Simulation summary

When orthorhombic K₂NaThF₈ (Pmmm, #47) is calculated with DFT-HSE06, the calculated smallest direct band-gap energy E_g,dir is 3.96 eV and the calculated SOC-corrected band gap is 3.89 eV.

We ran DFT-r2SCAN on monoclinic Sc₆SiSe₅ (C2/m, #12) and found that its modulus of elasticity in shear is 51.1 GPa, its elastic modulus (E) is 127 GPa, its lateral contraction ratio ν is 0.24, its D_calc is 4.67 g/cm3, its bulk modulus under hydrostatic loading is 83.0 GPa and its elastic anisotropy index Aᵁ is 0.55.